DFT results

## Ir2TiMg3 (space group No. 227)
r2SCAN meta-GGA results
absorption of a small sphere in water (400 to 700 nm): 9.2 μm²/μm³
absorption of a small sphere in water (700 to 1350 nm): 4.8 μm²/μm³

## rock-salt NbC (space group Fm-3m)
r2SCAN meta-GGA results
absorption of a small sphere in water (400 to 700 nm): 19 μm²/μm³
absorption of a small sphere in water (700 to 1350 nm): 6.5 μm²/μm³

## InCuMgLa (space group No. 216)
r2SCAN meta-GGA results
absorption of a small sphere in water (400 to 700 nm): 16 μm²/μm³
absorption of a small sphere in water (700 to 1350 nm): 4.6 μm²/μm³

## Sc6P2S (space group No. 14)
r2SCAN meta-GGA results
absorption of a small sphere in water (400 to 700 nm): 18 μm²/μm³
absorption of a small sphere in water (700 to 1350 nm): 8.6 μm²/μm³

## WMo3Te2S6 (space group P-6m2)
r2SCAN+rVV10 results
absorption of a small sphere in water (400 to 700 nm): 5.5 μm²/μm³
absorption of a small sphere in water (700 to 1350 nm): 1.2 μm²/μm³

## Pd2Sr2Ba (space group No. 127)
r2SCAN meta-GGA results
absorption of a small sphere in water (400 to 700 nm): 25 μm²/μm³
absorption of a small sphere in water (700 to 1350 nm): 7.0 μm²/μm³

## Ga3MgEu (space group No. 119)
r2SCAN meta-GGA results
absorption of a small sphere in water (400 to 700 nm): 12 μm²/μm³
absorption of a small sphere in water (700 to 1350 nm): 5.5 μm²/μm³

## Bi2Au6Ba (space group No. 71)
r2SCAN+rVV10 results
absorption of a small sphere in water (400 to 700 nm): 15 μm²/μm³
absorption of a small sphere in water (700 to 1350 nm): 5.4 μm²/μm³

## Mn2ScB4 (space group No. 71)
r2SCAN meta-GGA results
absorption of a small sphere in water (400 to 700 nm): 14 μm²/μm³
absorption of a small sphere in water (700 to 1350 nm): 4.7 μm²/μm³

## Ti3Zr4 (space group No. 176)
r2SCAN meta-GGA results
absorption of a small sphere in water (400 to 700 nm): 12 μm²/μm³
absorption of a small sphere in water (700 to 1350 nm): 3.8 μm²/μm³

## Na2LiAs2 (space group C2/m)
r2SCAN meta-GGA results
absorption of a small sphere in water (400 to 700 nm): 8.7 μm²/μm³
absorption of a small sphere in water (700 to 1350 nm): 18 μm²/μm³

## NiPS (space group No. 14)
r2SCAN meta-GGA results
absorption of a small sphere in water (400 to 700 nm): 16 μm²/μm³
absorption of a small sphere in water (700 to 1350 nm): 7.0 μm²/μm³

## La3RhGa (space group C2/m)
r2SCAN meta-GGA results
absorption of a small sphere in water (400 to 700 nm): 16 μm²/μm³
absorption of a small sphere in water (700 to 1350 nm): 5.1 μm²/μm³

## Nb3SnSe6 (space group No. 182)
r2SCAN meta-GGA results
absorption of a small sphere in water (400 to 700 nm): 8.9 μm²/μm³
absorption of a small sphere in water (700 to 1350 nm): 1.7 μm²/μm³

## VFe3 (space group Fm-3m)
r2SCAN meta-GGA results
absorption of a small sphere in water (400 to 700 nm): 9.6 μm²/μm³
absorption of a small sphere in water (700 to 1350 nm): 5.9 μm²/μm³

## Zn2Sc2Ge3 (space group No. 12)
r2SCAN meta-GGA results
absorption of a small sphere in water (400 to 700 nm): 13 μm²/μm³
absorption of a small sphere in water (700 to 1350 nm): 4.8 μm²/μm³

## AuCoSc2C (space group No. 123)
r2SCAN meta-GGA results
absorption of a small sphere in water (400 to 700 nm): 17 μm²/μm³
absorption of a small sphere in water (700 to 1350 nm): 8.9 μm²/μm³

## GaCu2IrSc4 (space group No. 166)
r2SCAN meta-GGA results
absorption of a small sphere in water (400 to 700 nm): 18 μm²/μm³
absorption of a small sphere in water (700 to 1350 nm): 8.3 μm²/μm³

## Ga2Zn2Ag3 (space group No. 12)
r2SCAN meta-GGA results
absorption of a small sphere in water (400 to 700 nm): 8.7 μm²/μm³
absorption of a small sphere in water (700 to 1350 nm): 2.5 μm²/μm³

## ZnMg4 (space group No. 87)
r2SCAN meta-GGA results
absorption of a small sphere in water (400 to 700 nm): 4.0 μm²/μm³
absorption of a small sphere in water (700 to 1350 nm): 1.1 μm²/μm³

## Ag4Zn5 (space group I4/mmm)
r2SCAN meta-GGA results
absorption of a small sphere in water (400 to 700 nm): 15 μm²/μm³
absorption of a small sphere in water (700 to 1350 nm): 2.0 μm²/μm³

## AlAg6Mg8 (space group No. 148)
r2SCAN meta-GGA results
absorption of a small sphere in water (400 to 700 nm): 19 μm²/μm³
absorption of a small sphere in water (700 to 1350 nm): 3.8 μm²/μm³

## V3PtC (space group Imma)
r2SCAN meta-GGA results
absorption of a small sphere in water (400 to 700 nm): 11 μm²/μm³
absorption of a small sphere in water (700 to 1350 nm): 3.8 μm²/μm³

## Ni6SbAs (space group P4/mmm)
r2SCAN meta-GGA results
absorption of a small sphere in water (400 to 700 nm): 19 μm²/μm³
absorption of a small sphere in water (700 to 1350 nm): 3.0 μm²/μm³

## ZnHf4P (space group No. 97)
r2SCAN meta-GGA results
absorption of a small sphere in water (400 to 700 nm): 15 μm²/μm³
absorption of a small sphere in water (700 to 1350 nm): 5.8 μm²/μm³

## NpRh3 (space group Pm-3m)
r2SCAN meta-GGA results
absorption of a small sphere in water (400 to 700 nm): 14 μm²/μm³
absorption of a small sphere in water (700 to 1350 nm): 3.9 μm²/μm³

## AlRhRuMn (space group No. 216)
r2SCAN meta-GGA results
absorption of a small sphere in water (400 to 700 nm): 12 μm²/μm³
absorption of a small sphere in water (700 to 1350 nm): 4.0 μm²/μm³

## TaNbB2 (space group Amm2)
r2SCAN meta-GGA results
absorption of a small sphere in water (400 to 700 nm): 15 μm²/μm³
absorption of a small sphere in water (700 to 1350 nm): 4.6 μm²/μm³

## IrNiYLa (space group No. 38)
r2SCAN meta-GGA results
absorption of a small sphere in water (400 to 700 nm): 14 μm²/μm³
absorption of a small sphere in water (700 to 1350 nm): 4.1 μm²/μm³

## GeP (space group No. 166)
r2SCAN+rVV10 results
absorption of a small sphere in water (400 to 700 nm): 3.0 μm²/μm³
absorption of a small sphere in water (700 to 1350 nm): 0.07 μm²/μm³

## Y2Si (space group No. 189)
r2SCAN meta-GGA results
absorption of a small sphere in water (400 to 700 nm): 15 μm²/μm³
absorption of a small sphere in water (700 to 1350 nm): 3.9 μm²/μm³

## AgPt2Mg (space group No. 139)
r2SCAN meta-GGA results
absorption of a small sphere in water (400 to 700 nm): 21 μm²/μm³
absorption of a small sphere in water (700 to 1350 nm): 4.8 μm²/μm³